DFT results

Task: estimate the DFT-r2SCAN result for Na3Ba3AsSb2 (P-62m, no. 189).
Answer: hole eff. mass (directional harmonic avg.) 0.305 m₀

Q: What does r2SCAN+D3(BJ) give for LaSnTe3 (P-31m, no. 162)?
A: The hole eff. mass (directional harmonic avg.) is 0.904 m₀.

Task: estimate the HSE06+D3(BJ) result for SbAs3O2S4 (Cm, no. 8) (remark: doubtful).
Answer: hole eff. mass (directional harmonic avg.) 3.082 m₀

Task: estimate the DFT-PBEsol result for Zn5Se2Te3 (R3m, no. 160).
Answer: hole eff. mass (directional harmonic avg.) 0.202 m₀, GH 25.33 GPa, isotropic Young's modulus in the Voigt–Reuss–Hill (VRH) scheme 65.88 GPa, c11 94.31 GPa and c12 37.74 GPa

Q: What does DFT-r2SCAN give for CdSnO3 (R3c, no. 161)?
A: The hole eff. mass (directional harmonic avg.) is 2.172 m₀ and the max. Γ phonon freq. (computed cell) is 711.7 cm⁻¹.

Task: estimate the DFT-PBEsol result for Sc2In2GaN5 (R3m, no. 160) (under 20 GPa pressure) (remark: doubtful).
Answer: hole eff. mass (directional harmonic avg.) 0.433 m₀

Q: What does SCAN+rVV10 give for Ca3Ga2P4 (C2/c)?
A: The hole eff. mass (directional harmonic avg.) is 0.315 m₀.

Q: What does r2SCAN+SOC give for Rb2ZnGe (Cmcm, no. 63)?
A: The hole eff. mass (directional harmonic avg.) is 1.315 m₀.